Calculations on Sb-doped IrSi(001)/Si(111) interface (Sb on Si site) (1.3×10¹⁴ per cm²) with hybrid DFT (HSE06) (remark: an idealized interface; the same calculation in r2SCAN failed its lab check) yield a shift of the electron barrier (doped less clean) of -0.57 eV. Calculations on S-doped TiSi(010)/Si(110) interface (S on Si site) (1.59×10¹⁴ per cm²) with hybrid DFT (HSE06) (remark: an idealized interface; the same calculation in r2SCAN failed its lab check) yield a shift of the electron barrier (doped less clean) of -0.05 eV. Calculations on Pt2Si(001)/Si(001) interface with P substituted for Si (1.69×10¹⁴ per cm²) with DFT (r2SCAN) (remark: the Fermi level reaches a band edge; an idealized interface; this method failed its lab check) yield a shift of the electron barrier (doped less clean) of -0.19 eV. With hybrid DFT (HSE06), we obtain for interstitial H at the TiSi(010)/Si(110) interface (1.59×10¹⁴ per cm²) (remark: an idealized interface; the same calculation in r2SCAN failed its lab check) a shift of the electron barrier (doped less clean) of 0.08 eV. With DFT (r2SCAN), we obtain for indium impurity on the gallium site at the ErAs(001)-on-GaAs(001) interface, arsenic-terminated (1.56×10¹⁴ per cm²) (remark: the Fermi level reaches a band edge; an idealized interface; this method failed its lab check on Si and Ge) a shift of the electron barrier (doped less clean) of 0.00 eV. With hybrid DFT (HSE06), we obtain for interstitial chlorine segregated at the NiGe(001)/Ge(001) interface (1.03×10¹⁴ per cm²) (remark: another sort of site lies lower; the Fermi level reaches a band edge; a coarse k-mesh; an idealized interface; the same calculation in r2SCAN failed its lab check) a shift of the electron barrier (doped less clean) of 0.02 eV.